Calculated properties

[r2SCAN-L] cubic AlPd3 (Pm-3m, no. 221): unit cell volume = 59.12 Å³, number of formula units Z = 1
[HSE06+D3] orthorhombic ZrCuKTe3 (Cmcm, no. 63): unit cell volume = 644.9 Å³, number of atoms in the cell = 24